Lu2Sc2SiBiTe2 (C2/m)
functional: r2SCAN meta-GGA
net moment: 0.00 μB/formula unit

barium beryllium oxide Ba8Be24O31 (P-6)
functional: r2SCAN meta-GGA
net moment: 0.00 μB/formula unit